Simulation summary

According to r2SCAN meta-GGA, a dilute Cu impurity in MnCoN₂ in I-42d has an enthalpy of solution of Cu of 0.79 eV, a Cu dissolution enthalpy under solute-saturated conditions of 0.79 eV, a lattice volume change per dissolved copper atom of 0.6 Å^3 and a change in heat of solution ΔH_sol on going from the elemental reference to saturation of 0.00 eV. According to r2SCAN+rVV10, an orthorhombic Ag₃Sn (001)/orthorhombic AuSn₄ (001) stack has a separation work of 1.10 J/m^2, a shortest interatomic distance across the interface of 2.78 angstrom and a contact potential of 0.156 eV. Measurements on undoped GaCuTe2 (chalcopyrite, I-42d) find a band gap of 1.23 eV. At the r2SCAN meta-GGA level, tellurium-site tin in chalcopyrite GaCuTe₂ (1 in 16) shows a computed largest spacing between adjacent energy levels near the Fermi level of 0.302 eV and a computed energy gap between occupied and unoccupied states of 0.000 eV. At the r2SCAN meta-GGA level, Ca2RhPt3Sb4 in P-4m2 shows a computed band gap including spin-orbit coupling of 0.00 eV.